Computed values

- GaPd2Zr (Fm-3m): PET-OMat-S (machine-learned potential) volume of the conventional unit cell (Z = 4) 269.7 Å³, volume per atom 16.86 Å³